{"compound": "orthorhombic Cu₃Sn(001) grown on tetragonal niobium arsenide (001)", "method": "r2SCAN+rVV10", "minimum atom–atom distance between film and substrate [Å]": 2.55}
{"compound": "InTe3", "space_group": "Cmcm", "method": "DFT-HSE06", "theoretical energy band gap [eV]": 0.00}
{"compound": "Sb₂Se₃", "space_group": "No. 11", "method": "DFT-HSE06", "theoretical smallest direct band-gap energy E_g,dir [eV]": 0.77, "theoretical energy gap including spin-orbit interaction [eV]": 0.40, "theoretical direct band gap with SOC [eV]": 0.66, "measured": "Sb2Se3 (orthorhombic, Pnma): band gap 1.2 eV; Sb2Se3 (phase not stated): smallest direct gap 1.17 eV (polycrystal, stoichiometric)"}
{"compound": "LiRhF6", "space_group": "R-3", "method": "DFT-r2SCAN", "formation energy [eV/atom]": -2.01}
{"compound": "Cs3Pb4F12", "space_group": "Im-3m", "method": "DFT-r2SCAN", "CIE 1976 lightness": 22, "a* (CIELAB colour)": -2, "b* coordinate in CIELAB colour space": -10, "chroma C*": 10}
{"compound": "tetragonal Cu₂ZnSiTe₄(110) grown on orthorhombic Si₂CN₄(100)", "method": "r2SCAN+rVV10", "ideal work of separation (W_sep) [J/m²]": 0.45, "minimum atom–atom distance between film and substrate [Å]": 1.92, "interface dipole Δ [eV]": -0.15}
{"compound": "Fe₂InSnO₆", "space_group": "No. 1", "system": "119Sn Mössbauer spectrum", "method": "DFT-r2SCAN", "Sn IS vs. CaSnO₃ or SnO₂ [mm/s]": 0.27, "nuclear quadrupole splitting of Sn [mm/s]": -0.23, "principal EFG component V_zz at the Sn site [×10²¹ V/m²]": 2.46, "EFG asymmetry parameter η at the Sn site": 0.95}
{"compound": "Ce3CuGeS7", "space_group": "P63", "system": "at 300 K", "method": "DFT-r2SCAN", "median mean free path of heat carriers [nm]": 52, "median velocity of the phonons responsible for heat conduction [km s⁻¹]": 2.4, "median relaxation time of heat-carrying phonons [ps]": 17}
{"compound": "Mg₂AuGe", "space_group": "No. 123", "method": "DFT-r2SCAN", "remark": "metallic, and in good metals electrons carry most of the heat", "bulk-to-shear modulus ratio": 4.96, "speed of longitudinal sound waves [km s⁻¹]": 3.55, "transverse acoustic velocity [km s⁻¹]": 1.42, "Debye sound velocity v_D [km s⁻¹]": 1.61, "θ_Debye [K]": 181, "theoretical minimum κ_L [W m-1 K-1]": 0.51}
{"compound": "Pd(111) on TiO2(110) (brookite structure)", "method": "r2SCAN+rVV10", "equilibrium interfacial distance d_0 [Å]": 1.93}
{"compound": "BaMg5Zn2", "space_group": "Immm", "method": "DFT-r2SCAN", "plasma frequency ω_p [eV]": 4.95, "Fermi velocity v_F (rms) [×10⁵ m/s]": 6.91, "resistivity–mean free path product (ρλ) [×10⁻¹⁶ Ω m²]": 14.6, "ħω_p,min [eV]": 4.39, "maximum plasma frequency [eV]": 5.82, "ρλ product along the best axis [×10⁻¹⁶ Ω m²]": 10.9}
{"compound": "ordered In₀.₈Ga₀.₂As", "space_group": "No. 44", "method": "DFT-PBEsol", "Debye temperature from elastic constants [K]": 252.0}
{"compound": "ordered In₀.₈Ga₀.₂N", "space_group": "No. 36", "method": "DFT-r2SCAN", "atomic volume [Å^3/atom]": 14.6}
{"compound": "Cs₂PdF₄", "space_group": "No. 123", "method": "DFT-r2SCAN", "formation energy [eV/atom]": -2.38}
{"compound": "MgVIr2", "space_group": "P4/mmm", "method": "DFT-r2SCAN", "modulus of rigidity [GPa]": 98.6, "E-modulus [GPa]": 252, "Poisson coefficient": 0.28, "mass density [g/cm³]": 13.3, "bulk modulus (K) [GPa]": 187, "A^U": 0.84}
{"compound": "CaAuZn₂Ga", "space_group": "No. 44", "method": "DFT-r2SCAN", "reflectivity for light of wavelength 450 nm [%]": 67, "reflectivity for light of wavelength 550 nm [%]": 72, "reflectivity for light of wavelength 633 nm [%]": 75, "reflectivity for light of wavelength 650 nm [%]": 74}